Calculated properties

[r²SCAN] Ca3La2Au4 [P2_1/c]: distance to the convex hull = 16 meV per atom, E_coh per atom = 3.89 eV per atom, DOS(EF) = 0.71 per eV per atom, γ_band = 15.12 mJ/(mol K²), crystallographic density Dx = 8.13 g/cm³, formation enthalpy with spin-orbit coupling = -0.822 eV per atom
[r²SCAN] RbUO2(NO3)3 [R-3c]: phonon contribution to the entropy (T = 50 K) = 70 J/(mol K), phonon contribution to the entropy (T = 100 K) = 162 J/(mol K), phonon contribution to the entropy (T = 200 K) = 296 J/(mol K), phonon contribution to the entropy (T = 298 K) = 392 J/(mol K), phonon contribution to the entropy (T = 600 K) = 600 J/(mol K), phonon contribution to the entropy (T = 1000 K) = 781 J/(mol K)